DFT results

Pr21Fe8C12Bi7 (Fm-3m)
functional: r2SCAN meta-GGA
field gradient Vzz (Fe): 3.77 ×10²¹ V/m²
field gradient's asymmetry (Fe): 0.25
field gradient Vzz (C): 1.30 ×10²¹ V/m²
field gradient's asymmetry (C): 0.75